PNO (No. 81) / r²SCAN / wavenumber of the lowest-lying optical phonon at the Brillouin zone centre (negative if imaginary): 87.77 cm⁻¹ / directionally averaged lattice thermal conductivity κL at room temperature: 39.85 W/(m·K) / lattice thermal conductivity perpendicular to the c axis at room temperature: 43.96 W/(m·K) / c-axis κ_lat at room temperature: 31.63 W/(m·K) / average κL at room temperature (isotopically pure): 39.88 W/(m·K)
TaSi2C3 (No. 156), +2% uniaxial strain along [0001] / r²SCAN / wavenumber of the lowest-lying optical phonon at the Brillouin zone centre (negative if imaginary): 97.36 cm⁻¹
KAuSe2 (No. 127), -3% biaxial strain in the (100) plane, other dimensions held / HISS / wavenumber of the lowest-lying optical phonon at the Brillouin zone centre (negative if imaginary): 21.45 cm⁻¹
Ni2HfGe2 (I4/mmm) / SevenNet-l3i5 (machine-learned potential) / wavenumber of the lowest-lying optical phonon at the Brillouin zone centre (negative if imaginary): 82.57 cm⁻¹
Mo4S2Se5Te (No. 156) / r2SCAN+rVV10 / wavenumber of the lowest-lying optical phonon at the Brillouin zone centre (negative if imaginary): 14.56 cm⁻¹
TiNbVW (No. 216), at 4.5 GPa / GGA-PBEsol / wavenumber of the lowest-lying optical phonon at the Brillouin zone centre (negative if imaginary): 174.4 cm⁻¹
HgZnCdSe3 (No. 9) / PET-OMat-S (machine-learned potential) / wavenumber of the lowest-lying optical phonon at the Brillouin zone centre (negative if imaginary): 27.87 cm⁻¹
LaZn4Ag2 (No. 139) / PET-OMAD-S (machine-learned potential) / wavenumber of the lowest-lying optical phonon at the Brillouin zone centre (negative if imaginary): 48.15 cm⁻¹
Ta2V2GeSi (No. 99) / r²SCAN / wavenumber of the lowest-lying optical phonon at the Brillouin zone centre (negative if imaginary): 91.53 cm⁻¹
TiMoCN (No. 25) / MACE-MPA-0 (machine-learned potential) / wavenumber of the lowest-lying optical phonon at the Brillouin zone centre (negative if imaginary): 155.6 cm⁻¹
Cu3Ni2 (No. 12), on the lattice of Mo3Ni2 / GGA-PBEsol / wavenumber of the lowest-lying optical phonon at the Brillouin zone centre (negative if imaginary): 36.88 cm⁻¹
MgZn3S2Te2 (No. 5), -1.6% uniaxial strain along [100] / r²SCAN / wavenumber of the lowest-lying optical phonon at the Brillouin zone centre (negative if imaginary): 69.48 cm⁻¹